GGA-PBEsol run on In3AlP3As (Pmm2) finished: volume of the conventional unit cell = 197.6 Å³, number of formula units Z = 1
r²SCAN run on rhombohedral double perovskite Ba₂BiSbO₆ finished: unit cell volume (hexagonal axes, 30 atoms) = 472.5 Å³
PET-MAD-S 1.6 (machine-learned potential) run on ZnCd5S4Te2 (P1) finished: unit cell volume (Z = 1) = 326.0 Å³
rev-vdW-DF2 run on 3R-WS2 (R3m) finished: unit cell volume (hexagonal axes) = 161.7 Å³, number of formula units Z = 3
HSE12 run on PtZn₃ (I4/mmm) finished: unit cell volume (Z = 2) = 113.7 Å³
GGA-PBEsol run on RbSnAs (P3m1) finished: unit cell volume (Z = 1) = 98.86 Å³, volume per atom = 32.95 Å³
r²SCAN run on Sr2Ca2SiGe (Imma) finished: cell volume (24 atoms) = 756.7 Å³
r2SCAN+U run on CsTl₂PuI₆ (R3) finished: volume of the unit cell (hexagonal axes, Z = 3) = 1549 Å³
GGA-PBEsol run on epsilon-Ti2N (P42/mnm) finished: unit cell volume = 72.18 Å³, number of formula units Z = 2
GGA-PBEsol run on Hf₂TaB₆ (P6/mmm) finished: unit-cell volume = 85.56 Å³, number of formula units Z = 1
r²SCAN run on CaYPt₄Ga₂ (P6̄m2) finished: unit-cell volume (Z = 1) = 151.3 Å³, volume per atom = 18.91 Å³
r²SCAN run on NbWMo2Si2Ge6 (Imm2) finished: unit cell volume (24 atoms) = 358.2 Å³
PET-MAD-S 1.6 (machine-learned potential) run on Na₂TiCl₆ (Fm3̄m) finished: cell volume V = 882.1 Å³, number of atoms in the cell = 36, volume per atom = 24.50 Å³
r²SCAN run on GaAl6P6Sb (R3m) finished: volume of the unit cell (hexagonal axes, 42 atoms) = 907.1 Å³, volume per atom = 21.60 Å³
GGA-PBEsol run on SiGe (C2/c) finished: unit cell volume = 343.1 Å³, number of formula units Z = 8, volume per atom = 21.44 Å³
GGA-PBEsol run on VRh (Cmmm) finished: cell volume = 105.2 Å³, number of formula units Z = 4
EAM (force field) run on Co2CuAl2 (R3m) finished: cell volume V (hexagonal axes) = 200.2 Å³, number of formula units Z = 3
GGA-PBEsol run on ScBiO₂Te (I4mm) finished: unit cell volume (10 atoms) = 178.3 Å³
GGA-PBE run on CsRb3F4 (Pm-3m) finished: unit cell volume = 200.6 Å³, number of formula units Z = 1, volume per atom = 25.08 Å³
HSE run on Zr₄RhIn (P4/mmm) finished: cell volume = 125.9 Å³, number of formula units Z = 1, volume per atom = 20.99 Å³
PET-MAD-S 1.6+D3(BJ) (machine-learned potential) run on HfTiBr₈ (P2) finished: unit-cell volume = 308.6 Å³, number of formula units Z = 1
r²SCAN run on CsRbP₂S₆ (Pmmn) finished: unit cell volume = 599.2 Å³, number of atoms in the cell = 20
LDA run on ZrS₃ (P2₁/m) finished: cell volume (Z = 2) = 156.2 Å³
r2SCAN+D4 run on Bi2Ge2S5 (P-3m1) finished: unit-cell volume (Z = 1) = 212.8 Å³, volume per atom = 23.64 Å³